First-principles data

compound & space group & theory & remark & magnetic moment [μB per formula unit] \\
\hline
As2Cs2Pd & Cmcm & r2SCAN+rVV10 & the magnetic order is undecided & 0.82 \\
Mg23Sr6Zn & Fm-3m & r2SCAN & - & 0.00 \\
OV4 & P4/nmm & r2SCAN & - & 0.00 \\
YRhSb & Pnma & r2SCAN & - & 0.00 \\
CrCo3S6 & R-3 & N12 & another spin order may be lower & 0.84 \\
L21 Co2FeSi & - & optB88-vdW & - & 5.42 \\
As2O7Ti & C2/c & r2SCAN & - & 0.00 \\
Br3GeK & Cc & r2SCAN+rVV10 & - & 0.00 \\
Ga2Mn4Rh3 & P-1 & r2SCAN & - & 0.00 \\
NiTbTi & P4/nmm & revTPSS & 4f moments left out & 0.00 \\
FeNiSi & Pnma & r2SCAN & - & 0.00 \\
Cd5S4Se & I-4 & r2SCAN+rVV10 & - & 0.00 \\